First-principles data

At the r²SCAN level, CsYP2O7 (P21/c) shows a Fröhlich α (electrons) of 3.49, an E_b (electron polaron) of 168 meV, an electron polaron effective mass of 1.1 m₀, a Fröhlich electron-phonon coupling parameter for holes of 15.2 and an average ħω_LO of 46 meV.
At the r²SCAN+rVV10 and r²SCAN level, CsDyCdTe3 (Cmcm) shows a Fröhlich α (electrons) of 1.79, an E_b (electron polaron) of 29 meV, an electron polaron effective mass of 0.75 m₀, a Fröhlich electron-phonon coupling parameter for holes of 1.67, a hole polaron binding energy of 27 meV and a hole-polaron mass m_pol of 0.61 m₀.